According to r²SCAN, hexagonal Lu5Pt3 [P63/mcm] has a mean Bader charge on lutetium atoms of 1.40 e and a mean Bader charge on platinum atoms of -2.33 e. According to r²SCAN, orthorhombic Sc5Bi2As2 [Cmce] has a mean Bader charge on scandium atoms of 1.46 e, a mean Bader charge on bismuth atoms of -1.69 e and a mean Bader charge on arsenic atoms of -1.96 e. According to r²SCAN, monoclinic Ti4Zn5Ga2 [P2/m] has a mean Bader charge on titanium atoms of 1.05 e, a mean Bader charge on zinc atoms of -0.54 e and a mean Bader charge on gallium atoms of -0.76 e. At the r²SCAN level, hexagonal ThRh2Ga [P63/mmc] shows a mean Bader charge on thorium atoms of 1.75 e, a mean Bader charge on rhodium atoms of -0.98 e and a mean Bader charge on gallium atoms of 0.21 e. At the r²SCAN level, Y2ScAlN [P4/mmm] shows a mean Bader charge on yttrium atoms of 1.49 e, a mean Bader charge on scandium atoms of 1.41 e, a mean Bader charge on aluminum atoms of -2.31 e and a mean Bader charge on nitrogen atoms of -2.08 e. According to r²SCAN, monoclinic La4CoGe2 [P21/m] has a mean Bader charge on lanthanum atoms of 1.08 e, a mean Bader charge on cobalt atoms of -0.94 e and a mean Bader charge on germanium atoms of -1.69 e. According to r²SCAN+rVV10, orthorhombic Hg3Te2S [Cmc21] has a mean Bader charge on mercury atoms of 0.31 e, a mean Bader charge on tellurium atoms of -0.18 e and a mean Bader charge on sulfur atoms of -0.59 e. At the r²SCAN level, orthorhombic SrO2 [Pnma] shows a mean Bader charge on strontium atoms of 1.63 e and a mean Bader charge on oxygen atoms of -0.81 e. At the r²SCAN level, ScAg2Si2 [I4/mmm] shows a mean Bader charge on scandium atoms of 1.60 e, a mean Bader charge on silver atoms of -0.33 e and a mean Bader charge on silicon atoms of -0.47 e. According to r²SCAN, monoclinic Sc6InS3 [P21/m] has a mean Bader charge on scandium atoms of 1.22 e, a mean Bader charge on indium atoms of -1.89 e and a mean Bader charge on sulfur atoms of -1.81 e. At the r²SCAN level, orthorhombic Pd14AuZn [Amm2] shows a mean Bader charge on palladium atoms of -0.03 e, a mean Bader charge on gold atoms of -0.23 e and a mean Bader charge on zinc atoms of 0.63 e. At the r²SCAN level, tetragonal Ca3Mg2Zn [P4/mmm] shows a mean Bader charge on calcium atoms of 1.22 e, a mean Bader charge on magnesium atoms of -1.06 e and a mean Bader charge on zinc atoms of -1.56 e. According to r²SCAN+rVV10, triclinic ordered K2Sn0.5Si0.5S3 [P1] has a mean Bader charge on potassium atoms of 0.83 e, a mean Bader charge on tin atoms of 1.55 e, a mean Bader charge on silicon atoms of 2.66 e and a mean Bader charge on sulfur atoms of -1.26 e. At the r²SCAN+rVV10 level, monoclinic KLiTiTe3 [P21/m] shows a mean Bader charge on potassium atoms of 0.80 e, a mean Bader charge on lithium atoms of 0.86 e, a mean Bader charge on titanium atoms of 1.55 e and a mean Bader charge on tellurium atoms of -1.07 e. At the r²SCAN+rVV10 level, monoclinic Y6AsTe3S2 [C2/m] shows a mean Bader charge on yttrium atoms of 1.68 e, a mean Bader charge on arsenic atoms of -2.12 e, a mean Bader charge on tellurium atoms of -1.44 e and a mean Bader charge on sulfur atoms of -1.82 e. At the r²SCAN+rVV10 level, Cs3BiCl6 [C2/c] shows a mean Bader charge on cesium atoms of 0.87 e, a mean Bader charge on bismuth atoms of 1.75 e and a mean Bader charge on chlorine atoms of -0.73 e. According to r²SCAN, CaB12 [Fm-3m] has a mean Bader charge on calcium atoms of 1.43 e and a mean Bader charge on boron atoms of -0.12 e. According to r²SCAN+rVV10, monoclinic ZnSiP [Cm] has a mean Bader charge on zinc atoms of 0.64 e, a mean Bader charge on silicon atoms of 0.49 e and a mean Bader charge on phosphorus atoms of -1.13 e. At the r²SCAN level, hexagonal DyCu3Ga2 [P6/mmm] shows a mean Bader charge on dysprosium atoms of 1.58 e, a mean Bader charge on copper atoms of -0.44 e and a mean Bader charge on gallium atoms of -0.12 e. According to r²SCAN, tetragonal Pt5AgAs [P4/mmm] has a mean Bader charge on platinum atoms of -0.17 e, a mean Bader charge on silver atoms of 0.35 e and a mean Bader charge on arsenic atoms of 0.50 e. According to r²SCAN+rVV10, cubic Cs2LiPuAt6 [Fm-3m] has a mean Bader charge on cesium atoms of 0.85 e, a mean Bader charge on lithium atoms of 0.90 e, a mean Bader charge on plutonium atoms of 1.64 e and a mean Bader charge on astatine atoms of -0.70 e. At the r²SCAN+rVV10 level, monoclinic Sn2SiF8 [C2/m] shows a mean Bader charge on tin atoms of 1.67 e, a mean Bader charge on silicon atoms of 3.42 e and a mean Bader charge on fluorine atoms of -0.84 e. According to r²SCAN, hexagonal SrZnSi [P63/mmc] has a mean Bader charge on strontium atoms of 1.39 e, a mean Bader charge on zinc atoms of -0.21 e and a mean Bader charge on silicon atoms of -1.18 e. At the r²SCAN level, triclinic La5Ru3 [P-1] shows a mean Bader charge on lanthanum atoms of 0.99 e and a mean Bader charge on ruthenium atoms of -1.65 e. At the r²SCAN level, monoclinic Na2RuNbO6 [P21/c] shows a mean Bader charge on sodium atoms of 0.89 e, a mean Bader charge on ruthenium atoms of 2.20 e, a mean Bader charge on niobium atoms of 2.85 e and a mean Bader charge on oxygen atoms of -1.14 e. According to r²SCAN, rhombohedral Na3Ag3HgCl8 [R-3m] has a mean Bader charge on sodium atoms of 0.88 e, a mean Bader charge on silver atoms of 0.63 e, a mean Bader charge on mercury atoms of 0.93 e and a mean Bader charge on chlorine atoms of -0.68 e. At the r²SCAN+rVV10 level, cinnabar (HgS) shows a mean Bader charge on mercury atoms of 0.58 e and a mean Bader charge on sulfur atoms of -0.58 e. According to r²SCAN+rVV10, monoclinic C14H6S4 [C2/c] has a mean Bader charge on carbon atoms of -0.10 e, a mean Bader charge on hydrogen atoms of 0.09 e and a mean Bader charge on sulfur atoms of 0.23 e. According to r²SCAN+rVV10, monoclinic C13H8Br3CuN2O [Pc] has a mean Bader charge on nitrogen atoms of -1.29 e, a mean Bader charge on hydrogen atoms of 0.17 e, a mean Bader charge on copper atoms of 0.57 e, a mean Bader charge on carbon atoms of 0.19 e, a mean Bader charge on oxygen atoms of -1.16 e and a mean Bader charge on bromine atoms of -0.24 e. According to r²SCAN, tetragonal MoAlP [I4mm] has a mean Bader charge on molybdenum atoms of -0.54 e, a mean Bader charge on aluminum atoms of 1.75 e and a mean Bader charge on phosphorus atoms of -1.20 e.